At the r²SCAN+rVV10 level, Au$_2$HgS$_2$ (C2/m) shows a volume of the unit cell (10 atoms) of 238.8 Å³. At the PET-OMat-S (machine-learned potential) level, AlVO4 (I-4m2) shows a volume of the unit cell (12 atoms) of 126.6 Å³. According to DFT (PBE), Ti$_2$GeO$_6$ (C2) has a volume of the unit cell of 328.3 Å³, a number of atoms in the cell of 18 and a volume per atom of 18.24 Å³. According to r2SCAN meta-GGA, Al$_3$Au$_2$PtZr$_2$Hf (Amm2) has a volume of the unit cell of 325.1 Å³ and a number of formula units Z of 2. At the RPBE level, DyAs (Fm-3m) shows a volume of the unit cell of 202.5 Å³ and a number of formula units Z of 4. According to r2SCAN meta-GGA, sodium superoxide (Cmce) has a volume of the unit cell of 305.3 Å³, a number of formula units Z of 8 and a volume per atom of 12.72 Å³. According to r2SCAN meta-GGA, AlInY$_3$N$_5$ (Imm2) has a volume of the unit cell (Z = 2) of 263.7 Å³. At the DFT (PBE) level, PbSnBa$_2$O$_6$ (I4/m) shows a volume of the unit cell (20 atoms) of 311.7 Å³.